compound & space group & theory & result \\
\hline
Ta2Ru2GaAl & Amm2 & SevenNet-l3i5 (machine-learned potential) & unit cell volume (12 atoms) 182.1 Å³ \\
Cd2In & I4/mmm & PBE+D3(BJ) & cell volume V 141.8 Å³; number of atoms in the cell 6 \\